formula & symmetry & method & solar-to-electric conversion efficiency [%] & fill factor (FF) under sunlight [%] & short-circuit photocurrent normalised to incident solar power [mA/W] & Voc (solar illumination) [V] \\
\hline
BaSnS3 & Pnma & a photovoltaic cell's simulation (drift-diffusion, with HSE06's gap and AMSET on r²SCAN's bands) & 8.55 & 78 & 116 & 0.94 \\